First-principles data

[r²SCAN] palladium bismuth telluride (Pd6BiTe2) [I4mm, no. 107]: unit cell volume (Z = 2) = 354.5 Å³, volume per atom = 19.69 Å³
[rigid-ion Morse (force field)] barium zinc oxide (Ba2ZnO3) [Pnma, no. 62]: conventional cell volume = 408.4 Å³, number of formula units Z = 4